Task: estimate the r2SCAN+rVV10 result for C10H4O2Se4 [P-1, #2].
Answer: unit cell volume 552.4 Å³ and number of atoms in the cell 40

Task: estimate the DFT-HSE06 result for LiNa2K3AsP17 [P1, #1].
Answer: volume of the conventional unit cell 632.9 Å³ and number of formula units Z 1

Q: What does PET-OMAD-S (machine-learned potential) give for ordered Ga0.5Al0.5Sb [R3m, #160]?
A: The unit cell volume (hexagonal axes, 12 atoms) is 345.9 Å³.

Q: What does PET-OMat-S (machine-learned potential) give for Al6PAs5 [Pm]?
A: The volume of the conventional unit cell (Z = 1) is 276.9 Å³.